Calculated properties

* CrBO3 (R-3c): r2SCAN+U absolute difference between majority- and minority-spin VBM energies 1.11 eV, conduction band edge splitting ΔEc between spin channels 0.66 eV